Computed values

Crystal	Symmetry	Functional	Remark	Result
HfNbC<sub>2</sub> (hafnium niobium carbide)	R-3m	r2SCAN meta-GGA	-	magnetic moment per formula unit 0.00 μB
cubic perovskite NbEuO<sub>3</sub>	-	r2SCAN meta-GGA	the magnetic order is undecided	net moment per formula unit 6.95 μB
Y<sub>2</sub>Mn<sub>4</sub>SnSi<sub>3</sub> (yttrium manganese tin silicide)	Amm2	HSE06 hybrid DFT	another spin order may be lower	net magnetic moment 15.77 μB/formula unit
EuNi9In2	P4/mbm	r2SCAN meta-GGA	-	total spin moment per formula unit 0.00 μB
SbF<sub>3</sub>	Ama2	r2SCAN+rVV10	-	total spin moment 0.00 μB per formula unit
Sm<sub>3</sub>SbO<sub>7</sub>	Cmcm	r2SCAN meta-GGA	4f moments left out	magnetic moment per formula unit 0.00 μB
Sc5SnTe5	C2/m	r2SCAN meta-GGA	-	net moment 0.00 μB/formula unit
TbTeF	P4/nmm	DFT (PBEsol)	another spin order may be lower	total magnetic moment 5.94 μB/formula unit